First-principles data

When holes in NaCdSb (space group Pnma) is calculated with HSE06 + spin-orbit coupling, the Seebeck coefficient at 300 K and a carrier concentration of 1e+18 cm⁻³ is 376 uV/K, the Seebeck coefficient at 300 K and a carrier concentration of 1e+19 cm⁻³ is 205 uV/K, the Seebeck coefficient at 300 K and a carrier concentration of 1e+20 cm⁻³ is 93 uV/K and the Seebeck coefficient at 300 K and a carrier concentration of 1e+21 cm⁻³ is 23 uV/K.